Simulation summary

compound, symmetry, method, mean atomic volume [Å3/atom]
BaPt5Si2, Immm, DFT (r2SCAN), 17.8
orthorhombic Mo₂WTa₂, Fmm2, DFT-PBEsol, 16.2